Simulation summary

cubic gallium arsenide, +2.4% axial strain in the [110] direction by r2SCAN meta-GGA → calculated bandgap energy 0.74 eV; vs experiment: unstrained GaAs (F-43m): band gap 1.43 eV (bulk)
ilmenite sodium bismuthate (R$\bar{3}$) by r²SCAN+rVV10 → calculated bandgap energy 1.72 eV; vs experiment: band gap 2.6 eV
MgSO$_{3}$·5H$_{2}$O (P1) by r²SCAN+rVV10 → calculated bandgap energy 5.31 eV
gallium fluoride (GaF$_{3}$) (R$\bar{3}$c) by HSE06 hybrid DFT → calculated bandgap energy 7.75 eV; vs experiment: band gap 9.8 eV
AlB$_{3}$N$_{4}$ (Imm2), under an applied pressure of 4.5 GPa by GFN1-xTB (tight binding) → calculated bandgap energy 1.19 eV
InAl$_{2}$As$_{3}$ (I$\bar{4}$m2) by DFT (PBEsol) → calculated bandgap energy 0.99 eV
zincblende cadmium selenide (F$\bar{4}$3m), under an applied pressure of 3 GPa by LDA+SOC → calculated bandgap energy 0.39 eV; vs experiment: CdSe (sphalerite, F-43m) at ambient pressure: band gap 1.7 eV (300 K, direct)
NaHS (P21/m) by r²SCAN+rVV10 → calculated bandgap energy 3.98 eV
Mg$_{2}$Zn$_{2}$Ta$_{2}$O$_{9}$ (P$\bar{3}$c1) by HSE06 hybrid DFT → calculated bandgap energy 4.98 eV
Rb4ZnSbCl3 (P63/mmc) by HSE06 hybrid DFT → calculated bandgap energy 1.27 eV
LiGeBr$_{3}$ (R3c) by DD-RSH-CAM with spin-orbit coupling → calculated bandgap energy 4.33 eV
GaGeSbO$_{6}$ (P312) by HSE06 hybrid DFT → calculated bandgap energy 3.50 eV
Be$_{2}$H(NH$_{2}$)Br$_{2}$ (C2) by HSE06 hybrid DFT → calculated bandgap energy 6.42 eV
Ag$_{2}$HgGeSe$_{4}$ (Pmn2$_{1}$) by HSE06 hybrid DFT → calculated bandgap energy 0.58 eV
Sn$_{5}$Sb$_{2}$Te$_{6}$Se$_{2}$ (P$\bar{3}$m1) by HSE06 hybrid DFT → calculated bandgap energy 0.28 eV
CdMn4Se5 (I-4) by HSE06 hybrid DFT → calculated bandgap energy 2.91 eV
PtCu$_{2}$ (P$\bar{3}$m1) by PW91+SOC → calculated bandgap energy 0.00 eV
NaAu$_{3}$Se$_{2}$ (P$\bar{3}$m1) by HSE06 with spin-orbit coupling → calculated bandgap energy 1.12 eV
LiScAuSi$_{2}$ (I$\bar{4}$m2) by r2SCAN meta-GGA → calculated bandgap energy 0.00 eV
LiIO3 (P63) by PBEsol+D3 → calculated bandgap energy 2.28 eV; vs experiment: band gap 4.37 eV (298 K)
hcp lead (P6$_{3}$/mmc) by r2SCAN meta-GGA → calculated bandgap energy 0.00 eV; vs experiment: Pb (phase not stated): band gap 0 eV (a metal, no gap)
rocksalt sodium chloride, +0.8% axial strain in the [110] direction by HSE06@PBE → calculated bandgap energy 6.45 eV; vs experiment: unstrained NaCl (Fm-3m): band gap 9.0 eV
ScOBr (Pmmn) by HSE06 hybrid DFT → calculated bandgap energy 4.78 eV
Ac$_{2}$CdO$_{4}$ (I4/mmm) by HSE06 hybrid DFT → calculated bandgap energy 1.19 eV